First-principles data

Rb2NbSeBr3Cl2 (space group Fmm2); HISS; unit cell volume (36 atoms): 1162 Å³
Pb3Zn2S2Se3 (space group R3m); HSE06; unit cell volume (hexagonal axes): 767.1 Å³; number of formula units Z: 3
tellurium trioxide (space group P6322); r²SCAN; unit cell volume: 87.22 Å³; number of atoms in the cell: 8
La3Sc2P4As (space group Immm); SevenNet-l3i5 (machine-learned potential); unit cell volume: 489.8 Å³; number of atoms in the cell: 20
Co2MnIn (space group Fm-3m); r²SCAN; unit cell volume (16 atoms): 220.3 Å³; volume per atom: 13.77 Å³
HfPt2S6 (space group C2/m); HSE06+D3(BJ); unit cell volume (18 atoms): 348.4 Å³
NaGaPbO4 (space group I-4); MS0; unit cell volume (Z = 2): 231.9 Å³; volume per atom: 16.56 Å³
TaWN2 (space group P-6m2); PBE; unit cell volume (4 atoms): 42.73 Å³
Pt3Ag (space group P4/mmm); HSE06; unit cell volume (4 atoms): 62.66 Å³
PbSnO3 (space group R3c); PBEsol; unit cell volume (hexagonal axes): 406.9 Å³; number of formula units Z: 6
BaSrBiVO6 (space group R3); HSE06; unit cell volume (hexagonal axes): 451.3 Å³; number of formula units Z: 3
copper peroxide (space group Pbca); r2SCAN+U; unit cell volume (12 atoms): 117.5 Å³
Ni8Pt2Si (space group C2/m); r²SCAN; unit cell volume (22 atoms): 252.1 Å³; volume per atom: 11.46 Å³
SrCaZr2O6 (space group I-42m); TM; unit cell volume: 271.5 Å³; number of formula units Z: 2
vanadium(III) chloride (space group R-3); HSEsol; unit cell volume (hexagonal axes): 600.0 Å³; number of atoms in the cell: 24
SrAg2Te2 (space group C2/c); SevenNet-0 (machine-learned potential); unit cell volume (20 atoms): 636.1 Å³; volume per atom: 31.80 Å³
CuAl2-type Zr2Rh; PBEsol; unit cell volume: 230.3 Å³; number of formula units Z: 4; volume per atom: 19.20 Å³
UFe2Si2 (space group I4/mmm); PBEsol; unit cell volume: 139.5 Å³; number of atoms in the cell: 10
K6InAs3 (space group P21/m); PBE; unit cell volume (20 atoms): 692.8 Å³; volume per atom: 34.64 Å³
ScAlRu2 (space group Fm-3m); PBEsol; unit cell volume (Z = 4): 231.8 Å³
Cs2ScCoBr6 (space group P-3m1); MACE-MPA-0+D3(BJ) (machine-learned potential); unit cell volume: 319.6 Å³; number of atoms in the cell: 10; volume per atom: 31.96 Å³
Sn3SiGe4 (space group P-43m); PBE; unit cell volume: 222.1 Å³; number of formula units Z: 1
Ru2Co3 (space group C2/m); HSE06 (remark: doubtful); unit cell volume: 128.1 Å³; number of formula units Z: 2
Pt9Au (space group C2/m); r2SCAN+rVV10; unit cell volume (Z = 2): 306.2 Å³